FeNi4 intermetallic [I4/m] was studied in r²SCAN+SOC, where its Ni orbital magnetic moment (spin quantization axis along c) equals 0.047 μB and its Ni orbital magnetic moment (spin quantization axis along a) equals 0.048 μB.
Within GGA-PBEsol, tungsten titanium nitride (WTi3N4) [Cmm2] is found to have a crystallographic density D_x of 8.310 g/cm³, an average nearest-neighbor distance of 2.111 Å, a unit-cell edge length a of 5.441 Å, a b-axis length of 5.697 Å, a c of 4.945 Å and a Ti-site bond length averaged over the 6 nearest neighbours of 2.138 Å.
V4AgCuC2 [P-6m2] was studied in PET-MAD-S 1.6 (machine-learned potential), where its elastic tensor component C44 equals 51.03 GPa, its Poisson's ratio (Voigt–Reuss–Hill average) equals 0.304, its v_L (polycrystal) equals 6.025 km/s, its transverse sound velocity v_t of the polycrystalline aggregate equals 3.198 km/s and its θ_D from the mean sound velocity equals 467.1 K.
Sr2P2Se6 [P21/c] was studied in perturbation theory (r²SCAN), where its ion-clamped dielectric constant passed to AMSET equals 5.8.
nickel copper boride (Ni12CuB5) [Immm] was studied in r²SCAN, where its average volume per atom equals 9.1 Å³/atom.
A neutral La-on-K antisite in KLaFe2O6 [P4/mmm] (40-atom cell) was studied in HISS (remark: doubtful), where its total magnetic moment per cell equals 34 μB.
amorphous 43.9In2O3–43.2ZnO–12.9SnO2 (mol%) was studied in r²SCAN+rVV10 (remark: a learned potential made the glass), where its dens. equals 6.589 g/cm³, its tensile modulus equals 104.795 GPa, its mean coordination of the cations equals 5.254, its average distance between bonded atoms equals 2.112 Å and its E_form equals -1.713 eV/atom.
SrCaMgAsP [Cmc21] was studied in r²SCAN+SOC, where its intrinsic Seebeck coefficient along the a axis at 900 K equals -645 μV K⁻¹, its intrinsic b-axis thermopower at 900 K equals -386 μV K⁻¹ and its Seebeck coefficient S_c of the undoped material at 900 K equals 263 μV K⁻¹.